{"formula": "W₂MoO₉", "sg": "#164", "xc": "PET-MAD-S 1.6 (machine-learned potential)", "unit cell volume [Å³]": 163.9, "number of atoms in the cell": 12}
{"formula": "CeNiTl", "sg": "#189", "xc": "PBEsol", "unit cell volume [Å³]": 184.8, "number of formula units Z": 3}
{"formula": "PbNb₂V₂O₁₁", "sg": "#166", "xc": "PBEsol", "volume of the unit cell (hexagonal axes) [Å³]": 717.6, "number of formula units Z": 3}
{"formula": "U₂Ru₆B", "sg": "#225", "xc": "r2SCAN", "cell volume (36 atoms) [Å³]": 530.3}
{"formula": "NbCoSn", "sg": "F-43m", "xc": "r2SCAN+rVV10", "unit cell volume (Z = 4) [Å³]": 206.9}
{"formula": "K₃MgFe₂F₉", "sg": "#65", "xc": "PBE+U", "cell volume V [Å³]": 427.2, "number of atoms in the cell": 30, "volume per atom [Å³]": 14.24}
{"formula": "CdCl2-type MnCl₂", "xc": "LDA", "remark": "not the ground state", "unit cell volume (hexagonal axes, Z = 3) [Å³]": 185.2, "volume per atom [Å³]": 20.57}
{"formula": "ZrS3", "sg": "P21/m", "xc": "rev-vdW-DF2", "volume of the conventional unit cell (8 atoms) [Å³]": 165.7, "volume per atom [Å³]": 20.71}
{"formula": "Pb₃Sn₂S₃Se₂", "sg": "#160", "xc": "r2SCAN", "volume of the unit cell (hexagonal axes) [Å³]": 806.9, "number of atoms in the cell": 30, "volume per atom [Å³]": 26.90}
{"formula": "Sn₃GeS₆Se₂", "sg": "#12", "xc": "LDA", "unit cell volume [Å³]": 534.8, "number of formula units Z": 2}
{"formula": "Sr₂Rh₂Pd", "sg": "#71", "xc": "PBEsol", "unit cell volume (Z = 2) [Å³]": 220.7}
{"formula": "TiWGe", "sg": "#189", "xc": "PBEsol", "unit cell volume [Å³]": 138.8, "number of atoms in the cell": 9, "volume per atom [Å³]": 15.42}
{"formula": "Ga₃Al₄SbAs₆", "sg": "#44", "xc": "HSE06", "unit cell volume (Z = 2) [Å³]": 664.2}
{"formula": "Ti₃SiSe₈", "sg": "#12", "xc": "PBEsol", "unit cell volume (24 atoms) [Å³]": 494.8}
{"formula": "MnCo₇", "sg": "#187", "xc": "MACE-MPA-0 (machine-learned potential)", "unit cell volume (Z = 1) [Å³]": 87.85}
{"formula": "EuMg₂Au", "sg": "#63", "xc": "PET-OMat-S (machine-learned potential)", "unit cell volume [Å³]": 400.1, "number of formula units Z": 4}